Simulation summary

## KSnSb (P6_3mc)
r²SCAN+rVV10 results
conventional cell volume (Z = 2): 217.7 Å³

## MoPt (P-6m2)
r2SCAN meta-GGA results
conventional cell volume: 30.56 Å³
number of formula units Z: 1

## TiTaC2 (P-6m2)
SevenNet-l3i5 (machine-learned potential) results
conventional cell volume: 50.79 Å³
number of atoms in the cell: 4

## KLi2LaI6 (R3)
r2SCAN meta-GGA results
conventional cell volume (hexagonal axes, 30 atoms): 1181 Å³
volume per atom: 39.38 Å³

## SrCaO2 (R-3m)
rigid-ion Morse (force field) results
conventional cell volume (hexagonal axes, 12 atoms): 182.4 Å³
volume per atom: 15.20 Å³

## BaSrBiI (R3m)
DFT-LDA results
conventional cell volume (hexagonal axes): 484.6 Å³
number of formula units Z: 3
volume per atom: 40.38 Å³

## LiSnBr3 (P21/m)
DFT (PBEsol) results
conventional cell volume: 310.5 Å³
number of formula units Z: 2
volume per atom: 31.05 Å³

## Li2MnBr4 (Cmmm)
r²SCAN+U results
conventional cell volume: 334.7 Å³
number of formula units Z: 2

## WB2C2 (P-6m2)
r2SCAN meta-GGA results
conventional cell volume: 39.90 Å³
number of formula units Z: 1

## Ti3Zn2In (P4/mmm)
HSEsol results
conventional cell volume: 96.25 Å³
number of atoms in the cell: 6

## Sc4RhAu2Ga (R-3m)
r2SCAN meta-GGA results
conventional cell volume (hexagonal axes): 447.4 Å³
number of formula units Z: 3

## baddeleyite-type TiO2
r²SCAN+D3(BJ) results
conventional cell volume: 114.8 Å³
number of formula units Z: 4